DFT results

Task: estimate the r2SCAN result for monoclinic InLiMo₂O₈ (C2/c, no. 15).
Answer: a-axis lattice thermal conductivity at 300 K (r2SCAN, phonon BTE) 3.45 W/mK, lattice thermal conductivity along the b axis at 300 K (BTE, r2SCAN) 3.03 W/mK, r2SCAN BTE lattice thermal conductivity along c at 300 K 4.50 W/mK, phonon mean free path at 50% cumulative lattice thermal conductivity at 300 K (BTE, r2SCAN) 17.5 nm, isotropic average of the lattice thermal conductivity tensor at 300 K without isotopic disorder (phonon Boltzmann equation, r2SCAN meta-GGA) 3.69 W/mK and 4-phonon to total scattering rate ratio for heat-carrying modes (phonon BTE, r2SCAN, 300 K) 6.5 %

Task: estimate the r2SCAN result for orthorhombic Mg₃O₄Zn (Pmn2₁, no. 31).
Answer: a-axis lattice thermal conductivity at 300 K (r2SCAN, phonon BTE) 29.02 W/mK, lattice thermal conductivity along the b axis at 300 K (BTE, r2SCAN) 27.03 W/mK, r2SCAN BTE lattice thermal conductivity along c at 300 K 35.85 W/mK, phonon mean free path at 50% cumulative lattice thermal conductivity at 300 K (BTE, r2SCAN) 97.6 nm, isotropic average of the lattice thermal conductivity tensor at 300 K without isotopic disorder (phonon Boltzmann equation, r2SCAN meta-GGA) 32.72 W/mK and 4-phonon to total scattering rate ratio for heat-carrying modes (phonon BTE, r2SCAN, 300 K) 4.1 %

Q: What does r2SCAN give for cubic O₈Sr₆Zr (Fm3̄m, no. 225)?
A: The a-axis lattice thermal conductivity at 300 K (r2SCAN, phonon BTE) is 4.79 W/mK, the lattice thermal conductivity along the b axis at 300 K (BTE, r2SCAN) is 4.79 W/mK, the r2SCAN BTE lattice thermal conductivity along c at 300 K is 4.79 W/mK, the phonon mean free path at 50% cumulative lattice thermal conductivity at 300 K (BTE, r2SCAN) is 48.2 nm, the isotropic average of the lattice thermal conductivity tensor at 300 K without isotopic disorder (phonon Boltzmann equation, r2SCAN meta-GGA) is 4.80 W/mK and the 4-phonon to total scattering rate ratio for heat-carrying modes (phonon BTE, r2SCAN, 300 K) is 6.0 %.

Q: What does r2SCAN give for Mg4V2O9 (P-3c1)?
A: The a-axis lattice thermal conductivity at 300 K (r2SCAN, phonon BTE) is 4.57 W/mK, the lattice thermal conductivity along the b axis at 300 K (BTE, r2SCAN) is 4.57 W/mK, the r2SCAN BTE lattice thermal conductivity along c at 300 K is 5.12 W/mK, the phonon mean free path at 50% cumulative lattice thermal conductivity at 300 K (BTE, r2SCAN) is 21.7 nm, the isotropic average of the lattice thermal conductivity tensor at 300 K without isotopic disorder (phonon Boltzmann equation, r2SCAN meta-GGA) is 4.81 W/mK and the 4-phonon to total scattering rate ratio for heat-carrying modes (phonon BTE, r2SCAN, 300 K) is 14.9 %.

Task: estimate the r2SCAN+rVV10 result for monoclinic I₄NaSb (C2/m, no. 12).
Answer: a-axis lattice thermal conductivity at 300 K (r2SCAN, phonon BTE) 0.39 W/mK, lattice thermal conductivity along the b axis at 300 K (BTE, r2SCAN) 1.50 W/mK, r2SCAN BTE lattice thermal conductivity along c at 300 K 0.62 W/mK, phonon mean free path at 50% cumulative lattice thermal conductivity at 300 K (BTE, r2SCAN) 8.5 nm, isotropic average of the lattice thermal conductivity tensor at 300 K without isotopic disorder (phonon Boltzmann equation, r2SCAN meta-GGA) 0.82 W/mK and 4-phonon to total scattering rate ratio for heat-carrying modes (phonon BTE, r2SCAN, 300 K) 14.1 %

Task: estimate the r2SCAN result for tetragonal AlCo₃O₆ (I4₁/amd, no. 141).
Answer: a-axis lattice thermal conductivity at 300 K (r2SCAN, phonon BTE) 67.53 W/mK, lattice thermal conductivity along the b axis at 300 K (BTE, r2SCAN) 67.53 W/mK, r2SCAN BTE lattice thermal conductivity along c at 300 K 48.19 W/mK, phonon mean free path at 50% cumulative lattice thermal conductivity at 300 K (BTE, r2SCAN) 294.3 nm, isotropic average of the lattice thermal conductivity tensor at 300 K without isotopic disorder (phonon Boltzmann equation, r2SCAN meta-GGA) 61.14 W/mK and 4-phonon to total scattering rate ratio for heat-carrying modes (phonon BTE, r2SCAN, 300 K) 1.3 %

Task: estimate the r2SCAN+rVV10 result for Cu2MgSnSe4 (I-4).
Answer: a-axis lattice thermal conductivity at 300 K (r2SCAN, phonon BTE) 4.62 W/mK, lattice thermal conductivity along the b axis at 300 K (BTE, r2SCAN) 4.62 W/mK, r2SCAN BTE lattice thermal conductivity along c at 300 K 4.72 W/mK, phonon mean free path at 50% cumulative lattice thermal conductivity at 300 K (BTE, r2SCAN) 161.7 nm, isotropic average of the lattice thermal conductivity tensor at 300 K without isotopic disorder (phonon Boltzmann equation, r2SCAN meta-GGA) 4.70 W/mK and 4-phonon to total scattering rate ratio for heat-carrying modes (phonon BTE, r2SCAN, 300 K) 17.3 %

Task: estimate the r2SCAN result for rhombohedral CdHgTe₂ (R3m, no. 160).
Answer: a-axis lattice thermal conductivity at 300 K (r2SCAN, phonon BTE) 1.33 W/mK, lattice thermal conductivity along the b axis at 300 K (BTE, r2SCAN) 1.33 W/mK, r2SCAN BTE lattice thermal conductivity along c at 300 K 1.18 W/mK, phonon mean free path at 50% cumulative lattice thermal conductivity at 300 K (BTE, r2SCAN) 31.7 nm, isotropic average of the lattice thermal conductivity tensor at 300 K without isotopic disorder (phonon Boltzmann equation, r2SCAN meta-GGA) 1.28 W/mK and 4-phonon to total scattering rate ratio for heat-carrying modes (phonon BTE, r2SCAN, 300 K) 41.8 %

Q: What does r2SCAN give for HgCdS2 (P3m1)?
A: The a-axis lattice thermal conductivity at 300 K (r2SCAN, phonon BTE) is 2.03 W/mK, the lattice thermal conductivity along the b axis at 300 K (BTE, r2SCAN) is 2.03 W/mK, the r2SCAN BTE lattice thermal conductivity along c at 300 K is 1.34 W/mK, the phonon mean free path at 50% cumulative lattice thermal conductivity at 300 K (BTE, r2SCAN) is 11.6 nm, the isotropic average of the lattice thermal conductivity tensor at 300 K without isotopic disorder (phonon Boltzmann equation, r2SCAN meta-GGA) is 1.82 W/mK and the 4-phonon to total scattering rate ratio for heat-carrying modes (phonon BTE, r2SCAN, 300 K) is 38.0 %.

Q: What does r2SCAN give for Ba6AgO2 (C2/c) (remark: without scattering by electrons; metallic, and in good metals electrons carry most of the heat; the lattice part leaves out scattering by electrons, so may be too high)?
A: The a-axis lattice thermal conductivity at 300 K (r2SCAN, phonon BTE) is 0.49 W/mK, the lattice thermal conductivity along the b axis at 300 K (BTE, r2SCAN) is 0.45 W/mK, the r2SCAN BTE lattice thermal conductivity along c at 300 K is 0.52 W/mK, the isotropic average of the lattice thermal conductivity tensor at 300 K without isotopic disorder (phonon Boltzmann equation, r2SCAN meta-GGA) is 0.50 W/mK and the r2SCAN-BTE phonon thermal conductivity at 300 K, maximised over all directions is 0.56 W/mK.

Q: What does r2SCAN give for orthorhombic Al₂LiPS₂ (Cmc2₁, no. 36)?
A: The a-axis lattice thermal conductivity at 300 K (r2SCAN, phonon BTE) is 42.39 W/mK, the lattice thermal conductivity along the b axis at 300 K (BTE, r2SCAN) is 11.17 W/mK, the r2SCAN BTE lattice thermal conductivity along c at 300 K is 28.13 W/mK, the phonon mean free path at 50% cumulative lattice thermal conductivity at 300 K (BTE, r2SCAN) is 146.8 nm, the isotropic average of the lattice thermal conductivity tensor at 300 K without isotopic disorder (phonon Boltzmann equation, r2SCAN meta-GGA) is 27.67 W/mK and the 4-phonon to total scattering rate ratio for heat-carrying modes (phonon BTE, r2SCAN, 300 K) is 11.7 %.

Task: estimate the r2SCAN result for spinel MgO₄Rh₂.
Answer: a-axis lattice thermal conductivity at 300 K (r2SCAN, phonon BTE) 55.88 W/mK, lattice thermal conductivity along the b axis at 300 K (BTE, r2SCAN) 55.88 W/mK, r2SCAN BTE lattice thermal conductivity along c at 300 K 55.88 W/mK, phonon mean free path at 50% cumulative lattice thermal conductivity at 300 K (BTE, r2SCAN) 205.8 nm, isotropic average of the lattice thermal conductivity tensor at 300 K without isotopic disorder (phonon Boltzmann equation, r2SCAN meta-GGA) 56.18 W/mK and 4-phonon to total scattering rate ratio for heat-carrying modes (phonon BTE, r2SCAN, 300 K) 3.0 %

Task: estimate the r2SCAN result for chalcopyrite As₂GeZn.
Answer: a-axis lattice thermal conductivity at 300 K (r2SCAN, phonon BTE) 19.30 W/mK, lattice thermal conductivity along the b axis at 300 K (BTE, r2SCAN) 19.30 W/mK, r2SCAN BTE lattice thermal conductivity along c at 300 K 20.18 W/mK, phonon mean free path at 50% cumulative lattice thermal conductivity at 300 K (BTE, r2SCAN) 209.9 nm, isotropic average of the lattice thermal conductivity tensor at 300 K without isotopic disorder (phonon Boltzmann equation, r2SCAN meta-GGA) 20.21 W/mK and 4-phonon to total scattering rate ratio for heat-carrying modes (phonon BTE, r2SCAN, 300 K) 8.0 %
As measured, it has a thermal conductivity of 0.11 W/(cm K) (300 K).

Q: What does r2SCAN give for wurtzite-stannite Cu₂MgS₄Si?
A: The a-axis lattice thermal conductivity at 300 K (r2SCAN, phonon BTE) is 5.33 W/mK, the lattice thermal conductivity along the b axis at 300 K (BTE, r2SCAN) is 4.15 W/mK, the r2SCAN BTE lattice thermal conductivity along c at 300 K is 4.91 W/mK, the phonon mean free path at 50% cumulative lattice thermal conductivity at 300 K (BTE, r2SCAN) is 134.9 nm, the isotropic average of the lattice thermal conductivity tensor at 300 K without isotopic disorder (phonon Boltzmann equation, r2SCAN meta-GGA) is 4.82 W/mK and the 4-phonon to total scattering rate ratio for heat-carrying modes (phonon BTE, r2SCAN, 300 K) is 12.0 %.

Q: What does r2SCAN+rVV10 give for tetragonal CaCd₃Se₄ (I4̄2m, no. 121)?
A: The a-axis lattice thermal conductivity at 300 K (r2SCAN, phonon BTE) is 1.97 W/mK, the lattice thermal conductivity along the b axis at 300 K (BTE, r2SCAN) is 1.97 W/mK, the r2SCAN BTE lattice thermal conductivity along c at 300 K is 1.88 W/mK, the phonon mean free path at 50% cumulative lattice thermal conductivity at 300 K (BTE, r2SCAN) is 31.3 nm, the isotropic average of the lattice thermal conductivity tensor at 300 K without isotopic disorder (phonon Boltzmann equation, r2SCAN meta-GGA) is 1.95 W/mK and the 4-phonon to total scattering rate ratio for heat-carrying modes (phonon BTE, r2SCAN, 300 K) is 25.2 %.

Q: What does r2SCAN give for monoclinic FeNa₃O₃ (P2₁/c, no. 14) (remark: without scattering by spins)?
A: The a-axis lattice thermal conductivity at 300 K (r2SCAN, phonon BTE) is 3.30 W/mK, the lattice thermal conductivity along the b axis at 300 K (BTE, r2SCAN) is 2.32 W/mK, the r2SCAN BTE lattice thermal conductivity along c at 300 K is 3.62 W/mK, the isotropic average of the lattice thermal conductivity tensor at 300 K without isotopic disorder (phonon Boltzmann equation, r2SCAN meta-GGA) is 2.94 W/mK and the r2SCAN-BTE phonon thermal conductivity at 300 K, maximised over all directions is 3.69 W/mK.

Task: estimate the r2SCAN result for Gd3BiO3 (C2/m) (remark: without scattering by spins).
Answer: a-axis lattice thermal conductivity at 300 K (r2SCAN, phonon BTE) 2.20 W/mK, lattice thermal conductivity along the b axis at 300 K (BTE, r2SCAN) 3.54 W/mK, r2SCAN BTE lattice thermal conductivity along c at 300 K 1.91 W/mK, isotropic average of the lattice thermal conductivity tensor at 300 K without isotopic disorder (phonon Boltzmann equation, r2SCAN meta-GGA) 2.50 W/mK and r2SCAN-BTE phonon thermal conductivity at 300 K, maximised over all directions 3.54 W/mK

Q: What does r2SCAN give for corundum-type Mg₄O₉Ta₂?
A: The a-axis lattice thermal conductivity at 300 K (r2SCAN, phonon BTE) is 7.55 W/mK, the lattice thermal conductivity along the b axis at 300 K (BTE, r2SCAN) is 7.55 W/mK, the r2SCAN BTE lattice thermal conductivity along c at 300 K is 8.50 W/mK, the phonon mean free path at 50% cumulative lattice thermal conductivity at 300 K (BTE, r2SCAN) is 71.0 nm, the isotropic average of the lattice thermal conductivity tensor at 300 K without isotopic disorder (phonon Boltzmann equation, r2SCAN meta-GGA) is 7.94 W/mK and the 4-phonon to total scattering rate ratio for heat-carrying modes (phonon BTE, r2SCAN, 300 K) is 3.4 %.

Q: What does r2SCAN give for triclinic BeO₁₂W₆ (P1, no. 1)?
A: The a-axis lattice thermal conductivity at 300 K (r2SCAN, phonon BTE) is 20.18 W/mK, the lattice thermal conductivity along the b axis at 300 K (BTE, r2SCAN) is 15.97 W/mK, the r2SCAN BTE lattice thermal conductivity along c at 300 K is 21.40 W/mK, the phonon mean free path at 50% cumulative lattice thermal conductivity at 300 K (BTE, r2SCAN) is 238.7 nm, the isotropic average of the lattice thermal conductivity tensor at 300 K without isotopic disorder (phonon Boltzmann equation, r2SCAN meta-GGA) is 18.73 W/mK and the 4-phonon to total scattering rate ratio for heat-carrying modes (phonon BTE, r2SCAN, 300 K) is 2.6 %.

Task: estimate the r2SCAN result for pyrochlore Ge₂O₇Y₂ (Fd3̄m, no. 227).
Answer: a-axis lattice thermal conductivity at 300 K (r2SCAN, phonon BTE) 7.80 W/mK, lattice thermal conductivity along the b axis at 300 K (BTE, r2SCAN) 7.80 W/mK, r2SCAN BTE lattice thermal conductivity along c at 300 K 7.80 W/mK, phonon mean free path at 50% cumulative lattice thermal conductivity at 300 K (BTE, r2SCAN) 59.1 nm, isotropic average of the lattice thermal conductivity tensor at 300 K without isotopic disorder (phonon Boltzmann equation, r2SCAN meta-GGA) 7.85 W/mK and 4-phonon to total scattering rate ratio for heat-carrying modes (phonon BTE, r2SCAN, 300 K) 6.0 %

Task: estimate the r2SCAN+rVV10 result for orthorhombic Ba₂MnTe₃ (Pnma, no. 62) (remark: without scattering by spins).
Answer: a-axis lattice thermal conductivity at 300 K (r2SCAN, phonon BTE) 1.18 W/mK, lattice thermal conductivity along the b axis at 300 K (BTE, r2SCAN) 1.86 W/mK, r2SCAN BTE lattice thermal conductivity along c at 300 K 1.08 W/mK, isotropic average of the lattice thermal conductivity tensor at 300 K without isotopic disorder (phonon Boltzmann equation, r2SCAN meta-GGA) 1.39 W/mK and r2SCAN-BTE phonon thermal conductivity at 300 K, maximised over all directions 1.86 W/mK